First-principles data

Sn2O3 (P21/c) by HSE → conventional cell volume 306.8 Å³, number of formula units Z 4, volume per atom 15.34 Å³
Cu4InAl (C2/m) by r²SCAN → cell volume V 162.4 Å³, number of formula units Z 2
Na3Li3Lu4O9 (Cm) by HSE → unit cell volume (38 atoms) 491.0 Å³
potassium phosphide (P63/mmc) by r²SCAN → unit cell volume (8 atoms) 279.0 Å³, volume per atom 34.88 Å³
WMoN2 (Imm2) by PET-MAD-S 1.6 (machine-learned potential) → cell volume V 161.7 Å³, number of formula units Z 4
InGaSb2 (Pmc21) by r²SCAN → cell volume V 255.2 Å³, number of atoms in the cell 8, volume per atom 31.90 Å³
TiPdNiGa (F-43m) by HSE → volume of the unit cell 220.1 Å³, number of formula units Z 4
NaLa (P-3m1) by r²SCAN → cell volume (12 atoms) 449.0 Å³
caesium dichloroiodide (R-3m) by r²SCAN → cell volume V (hexagonal axes, 12 atoms) 433.3 Å³
CdMg3S2Se2 (P3m1) by PET-OMAD-S (machine-learned potential) → cell volume 198.6 Å³, number of formula units Z 1
GaCl2I (P-1) by r²SCAN+D3(BJ) → cell volume V (8 atoms) 257.6 Å³, volume per atom 32.20 Å³
4H-silicon carbide by r²SCAN → unit cell volume 83.15 Å³, number of formula units Z 4
InAl3AsBi3 (Amm2) by HISS → unit cell volume 486.4 Å³, number of atoms in the cell 16
VReN3 (Cmcm) by r²SCAN → cell volume V (20 atoms) 192.2 Å³
orthorhombic palladium monosilicide by GGA-PBEsol → cell volume 116.7 Å³, number of atoms in the cell 8
LiHBrI (Pm) by PET-MAD-S 1.6 (machine-learned potential) → unit cell volume (Z = 1) 115.7 Å³, volume per atom 28.92 Å³
argon (Pm-3n) by r²SCAN+D3(BJ) (remark: doubtful: two programs disagree under rVV10) → conventional cell volume 317.1 Å³, number of atoms in the cell 8
spinel cadmium indium sulfide by MACE-MPA-0 (machine-learned potential) → unit cell volume (56 atoms) 1326 Å³
NbMoAl6 (P4/mmm) by r²SCAN+SOC → unit cell volume (Z = 1) 122.5 Å³, volume per atom 15.31 Å³
LiDyS2 (P-3m1) by r²SCAN+rVV10 → cell volume V (Z = 1) 81.72 Å³
Zr2SiO6 (C2/c) by r²SCAN → volume of the unit cell 750.2 Å³, number of formula units Z 8
KBaF3 (Pm-3m) by r²SCAN → conventional cell volume (5 atoms) 127.3 Å³, volume per atom 25.47 Å³
Y6PdPtAg4 (I4/mmm) by MACE-MPA-0 (machine-learned potential) → unit cell volume 561.8 Å³, number of atoms in the cell 24, volume per atom 23.41 Å³
Fe2Ru3Ga (P-3m1) by r²SCAN → unit cell volume 78.90 Å³, number of formula units Z 1
InGa2AlP4 (P-42m) by GGA-PBEsol → unit-cell volume 171.4 Å³, number of formula units Z 1
K3SnGe2Br9 (P-3m1) by r²SCAN+rVV10 → volume of the unit cell 512.4 Å³, number of formula units Z 1
Ni5GeAl (P4/mmm) by BLYP → volume of the unit cell (Z = 1) 91.60 Å³, volume per atom 13.09 Å³
MgCuO2 (Cmme) by r²SCAN+rVV10 → unit cell volume (Z = 4) 148.3 Å³
SnGe2 (I41/amd) by MACE-MPA-0 (machine-learned potential) → conventional cell volume 324.0 Å³, number of atoms in the cell 12
Sr2PtNiO6 (R-3) by r²SCAN → conventional cell volume (hexagonal axes) 350.4 Å³, number of formula units Z 3
PuCo3 (R-3m) by PET-OMat-S (machine-learned potential) → cell volume V (hexagonal axes, 36 atoms) 493.3 Å³
LaAg3Sb2 (P4/nmm) by r²SCAN+rVV10 → unit cell volume (Z = 4) 558.7 Å³